Simulation summary

a test of r2SCAN+U's magnetic order (no splitting calculated) gives Fe₃Sb₄O₆F₆ [R3m] an average altermagnetic spin splitting (HSE06) of 0.000 eV.
a test of r2SCAN's magnetic order (no splitting calculated) gives La2RhO4 [Cmce] an average altermagnetic spin splitting (HSE06) of 0.000 eV.
a study of an altermagnet's splitting in HSE06 (with r2SCAN's k-mesh correction) gives LiPd₂F₅ [I4₁/amd] an average altermagnetic spin splitting (HSE06) of 0.049 eV.
a study of an altermagnet's splitting in HSE06 (with r2SCAN+U's k-mesh correction) predicts that MnPtO4 [I41md] (remark: from a coarse k-mesh) has an average altermagnetic spin splitting (HSE06) of 0.074 eV.